First-principles data

Formula; Space group; Functional; Result
Ba2PdAuP2; P-6m2; r²SCAN+rVV10; "energy above hull 11 meV/atom; cohesive energy 4.37 eV/atom; states at Fermi level 0.20 per eV per atom; unenhanced Sommerfeld coefficient 2.88 mJ/(mol K²); density 7.17 g/cm³; formation energy with spin-orbit coupling -1.070 eV/atom"
Re6P13; R-3; r2SCAN; "energy above hull 3 meV/atom; cohesive energy 5.14 eV/atom; states at Fermi level 0.38 per eV per atom; unenhanced Sommerfeld coefficient 17.1 mJ/(mol K²); density 8.49 g/cm³; formation energy with spin-orbit coupling -0.413 eV/atom"
BiYO3; R-3; r2SCAN; "isochoric heat capacity (50 K) 23.5 J/(mol K); isochoric heat capacity (100 K) 53.0 J/(mol K); isochoric heat capacity (200 K) 89.5 J/(mol K); isochoric heat capacity (298 K) 105.5 J/(mol K); isochoric heat capacity (600 K) 119.0 J/(mol K); isochoric heat capacity (1000 K) 122.5 J/(mol K)"
Ti2FeTe4; C2/m; PBEsol+DMFT; electronic heat capacity coefficient γ 18.697 mJ/(mol K²)
Al3Ga2As5; C2; PET-OMAD-S (machine-learned potential); "lowest optical phonon at the zone centre (negative if imaginary) 85.72 cm⁻¹; mean linear thermal expansion coefficient at 300 K 4.454 10⁻⁶/K; mean Grüneisen parameter at 300 K 0.533; heat capacity at constant pressure at 300 K 226.8 J/(mol K); entropy at 298.15 K 304.2 J/(mol K)"
Co4LiGaGe2; P4/mmm; PBEsol+DMFT; electronic heat capacity coefficient γ 15.040 mJ/(mol K²)
BaSb3; C2/m; r²SCAN+rVV10; "isochoric heat capacity (50 K) 56.4 J/(mol K); isochoric heat capacity (100 K) 83.6 J/(mol K); isochoric heat capacity (200 K) 95.2 J/(mol K); isochoric heat capacity (298 K) 97.6 J/(mol K); isochoric heat capacity (600 K) 99.2 J/(mol K); isochoric heat capacity (1000 K) 99.6 J/(mol K)"
Sc3S4; C2/m; a learned potential, harmonic, on a structure that the potential relaxed and DFT didn't; "ratio of the lowest phonon gap's upper edge to its lower (1 if there is no gap) by a learned potential 1.05; zero-point energy by a learned potential 44.5 meV per atom; vibrational entropy at 298 K by a learned potential 172.2 J/(mol K)"